Computed values

r2SCAN predicts that TiTaRhAu [P4mm] has a mean Bader charge (Ti) of 1.29 e, a mean Bader charge (Ta) of 0.57 e, a mean Bader charge (Rh) of -0.85 e and a mean Bader charge (Au) of -1.01 e.